{"formula": "Ba₂MgAs₂ (barium magnesium arsenide)", "sg": "Cmc2₁, #36", "case": "Mg self-interstitial, at the defect's most favorable μ limit", "xc": "r2SCAN+rVV10 with HSE06 band edges", "remark": "further charges may be stable", "defect formation energy E^f for a mid-gap Fermi level [eV]": 1.02}
{"formula": "Sc1 Se3 Si1", "sg": "R3̄, #148", "case": "I atom occupying a Se lattice site, at the defect's most favorable μ limit", "xc": "r2SCAN+rVV10 with HSE06 band edges", "defect formation energy E^f for a mid-gap Fermi level [eV]": 0.88}
{"formula": "Cu₂ZnIn₂S₅ (copper zinc indium sulfide)", "sg": "Cm, #8", "case": "Cu vacancy, 2a site, fractional coordinates 0.2, 0, 0.2, growth limit where the defect forms most readily", "xc": "r2SCAN with HSE06 band edges", "defect formation energy E^f for a mid-gap Fermi level [eV]": 0.05}
{"formula": "AgZn2GaO4", "sg": "I-42m", "case": "Ag vacancy, in equilibrium with the phases into which the crystal would decompose", "xc": "r2SCAN with HSE06 band edges", "remark": "further charges may be stable", "defect formation energy E^f for a mid-gap Fermi level [eV]": 1.09}
{"formula": "4H-SiC", "case": "Cr atom occupying a Si lattice site, Wyckoff 2b, x = 1/3, y = 2/3, z = 0.25, at the chemical potential limit most favourable to the defect", "xc": "r2SCAN with HSE06 band edges", "defect formation energy E^f for a mid-gap Fermi level [eV]": 1.84}
{"formula": "Sr₂Bi₂O₅ (strontium bismuth oxide)", "sg": "P2₁/m, #11", "case": "Sr-on-Bi antisite defect, 2e site at (0.62, 0.25, 0.04), most favorable growth conditions for the defect", "xc": "r2SCAN with HSE06 band edges", "remark": "further charges may be stable", "defect formation energy E^f for a mid-gap Fermi level [eV]": 1.47}
{"formula": "B3 F1 Mg5 O9", "sg": "Pnma, #62", "case": "F self-interstitial, at the defect's most favorable μ limit", "xc": "r2SCAN with HSE06 band edges", "defect formation energy E^f for a mid-gap Fermi level [eV]": 1.87}
{"formula": "BiRhS (bismuth rhodium sulfide)", "sg": "P2₁3, #198", "case": "O atom occupying a S lattice site, at the defect's most favorable μ limit", "xc": "r2SCAN with HSE06 band edges", "remark": "further charges may be stable", "defect formation energy E^f for a mid-gap Fermi level [eV]": 1.22}
{"formula": "Cu1 La1 O1 S1", "sg": "P4/nmm, #129", "case": "N atom occupying an O lattice site, at the defect's most favorable μ limit", "xc": "r2SCAN with HSE06 band edges", "defect formation energy E^f for a mid-gap Fermi level [eV]": 2.21}
{"formula": "O5 Se2 Zn1", "sg": "Pbcn, #60", "case": "Mg atom occupying a Zn lattice site, in equilibrium with the host's decomposition products", "xc": "r2SCAN with HSE06 band edges", "defect formation energy E^f for a mid-gap Fermi level [eV]": -0.08}
{"formula": "Ba3 F3 N1", "sg": "P2₁/m, #11", "case": "F self-interstitial, in equilibrium with the host's decomposition products", "xc": "r2SCAN with HSE06 band edges", "remark": "further charges may be stable", "defect formation energy E^f for a mid-gap Fermi level [eV]": 1.02}
{"formula": "β-GaS", "sg": "P63/mmc", "case": "As on S's site, in the growth that favours it most", "xc": "r2SCAN+rVV10 with HSE06 band edges", "defect formation energy E^f for a mid-gap Fermi level [eV]": 0.73}
{"formula": "Al2 Ga3 P3 S3", "sg": "Pmm2, #25", "case": "Al-on-Ga antisite defect, Wyck. 2h, x/a = 0.5, y/b = 0.17, z/c = 0.49, allowed chemical potentials that minimize the defect's E_f", "xc": "r2SCAN with HSE06 band edges", "remark": "Its formation energy is below zero at every Fermi level, so either the crystal takes up this defect in bulk, or a competing phase that would limit it isn't listed", "defect formation energy E^f for a mid-gap Fermi level [eV]": -0.14}
{"formula": "C1 Mg1 N2", "sg": "R3̄m, #166", "case": "vanadium atom occupying a Mg lattice site, at the defect's most favorable μ limit", "xc": "r2SCAN with HSE06 band edges", "defect formation energy E^f for a mid-gap Fermi level [eV]": 2.35}
{"formula": "rutile TiO₂", "sg": "P4₂/mnm, #136", "case": "O vacancy, at the defect's most favorable μ limit", "xc": "r2SCAN with HSE06 band edges", "remark": "further charges may be stable", "defect formation energy E^f for a mid-gap Fermi level [eV]": -1.05}
{"formula": "Li2 Mg2 O12 S3", "sg": "Pbcn, #60", "case": "Cl atom occupying an O lattice site, 8d site (0.06, 0.45, 0.64), growth conditions most favorable to the defect", "xc": "r2SCAN with HSE06 band edges", "defect formation energy E^f for a mid-gap Fermi level [eV]": 2.02}
{"formula": "O7 P2 Zr1", "sg": "Pnnm, #58", "case": "O vacancy, Wyck. 8h, x/a = 0.2, y/b = 0.93, z/c = 0.27, allowed chemical potentials that minimize the defect's E_f", "xc": "r2SCAN with HSE06 band edges", "remark": "further charges may be stable; The perfect crystal gains by a distortion that a defect or a carrier set off in another calculation, so it is probably unstable at 0 K, and these numbers are for the undistorted form", "defect formation energy E^f for a mid-gap Fermi level [eV]": 1.40}
{"formula": "TaRuAs (tantalum ruthenium arsenide)", "sg": "F4̄3m, #216", "case": "Ru vacancy, at the defect's most favorable μ limit", "xc": "r2SCAN with HSE06 band edges", "defect formation energy E^f for a mid-gap Fermi level [eV]": 2.19}
{"formula": "alpha-KHF₂", "case": "F self-interstitial, at the defect's most favorable μ limit", "xc": "r2SCAN with HSE06 band edges", "defect formation energy E^f for a mid-gap Fermi level [eV]": 0.38}
{"formula": "tetradymite-type Sb₂Te₂Se", "sg": "R3̄m, #166", "case": "vanadium atom occupying a Sb lattice site, at the defect's most favorable μ limit", "xc": "r2SCAN+rVV10 with HSE06 band edges", "defect formation energy E^f for a mid-gap Fermi level [eV]": 0.53}
{"formula": "ordered Ga₀.₁₂₅Al₀.₈₇₅N", "sg": "Cm, #8", "case": "N self-interstitial, at the defect's most favorable μ limit", "xc": "r2SCAN with HSE06 band edges", "defect formation energy E^f for a mid-gap Fermi level [eV]": 5.94}
{"formula": "RbNaZn2P2", "sg": "P-3m1", "case": "Li on Zn's site, in the growth that favours it most", "xc": "r2SCAN with HSE06 band edges", "remark": "further charges may be stable", "defect formation energy E^f for a mid-gap Fermi level [eV]": 0.51}
{"formula": "WMoSe4", "sg": "Cmm2", "case": "Se on W's site, in the growth that favours it most", "xc": "r2SCAN+rVV10 with HSE06 band edges", "remark": "further charges may be stable", "defect formation energy E^f for a mid-gap Fermi level [eV]": 2.60}
{"formula": "CsRb₂CdH₅ (cesium rubidium cadmium hydride)", "sg": "I4/mcm, #140", "case": "Cd self-interstitial, in equilibrium with the host's decomposition products", "xc": "r2SCAN with HSE06 band edges", "remark": "further charges may be stable", "defect formation energy E^f for a mid-gap Fermi level [eV]": 2.28}
{"formula": "F4 Mo1 O2 Rb2", "sg": "Ama2, #40", "case": "Rb vacancy, 4b position, fractional coordinates 0.25, 0.05, 0, optimal growth conditions for forming the defect", "xc": "r2SCAN with HSE06 band edges", "remark": "further charges may be stable", "defect formation energy E^f for a mid-gap Fermi level [eV]": 0.91}
{"formula": "Mg2HgCdSe4", "sg": "I-42m", "case": "interstitial H, in the growth that favours it most", "xc": "r2SCAN+rVV10 with HSE06 band edges", "defect formation energy E^f for a mid-gap Fermi level [eV]": 1.24}
{"formula": "ordered Mg₀.₁₂₅Zn₀.₈₇₅Se", "sg": "F4̄3m, #216", "case": "Li atom occupying a Mg lattice site, at the defect's most favorable μ limit", "xc": "r2SCAN with HSE06 band edges", "defect formation energy E^f for a mid-gap Fermi level [eV]": -0.01}
{"formula": "Br1 I1 Pb1", "sg": "Pnma, #62", "case": "La atom occupying a Pb lattice site, at the defect's most favorable μ limit", "xc": "r2SCAN+rVV10 with HSE06 band edges", "remark": "further charges may be stable", "defect formation energy E^f for a mid-gap Fermi level [eV]": 0.04}
{"formula": "WS₂ (tungsten sulfide)", "sg": "P6̄m2, #187", "case": "S-on-W antisite defect, 2h (1/3, 2/3, z) site with z = 0.32, growth conditions minimizing the defect formation energy", "xc": "r2SCAN+rVV10 with HSE06 band edges", "remark": "further charges may be stable", "defect formation energy E^f for a mid-gap Fermi level [eV]": 3.48}
{"formula": "Sr₂TbAlSe₅ (strontium terbium aluminum selenide)", "sg": "Cmc2₁, #36", "case": "Sr vacancy, 4a site, fractional coordinates 0, 0.12, 0, growth limit where the defect forms most readily", "xc": "r2SCAN+rVV10 with HSE06 band edges", "remark": "further charges may be stable", "defect formation energy E^f for a mid-gap Fermi level [eV]": 1.25}
{"formula": "ordered GaAs₀.₂₅P₀.₇₅", "sg": "P4̄3m, #215", "case": "Ga vacancy, at the defect's most favorable μ limit", "xc": "r2SCAN with HSE06 band edges", "remark": "further charges may be stable", "defect formation energy E^f for a mid-gap Fermi level [eV]": 2.99}
{"formula": "ordered Mg₀.₂Cd₀.₈Te", "sg": "R3m, #160", "case": "Cd vacancy, 3a site, fractional coordinates 0, 0, 0.2, growth limit where the defect forms most readily", "xc": "r2SCAN+rVV10 with HSE06 band edges", "defect formation energy E^f for a mid-gap Fermi level [eV]": 1.19}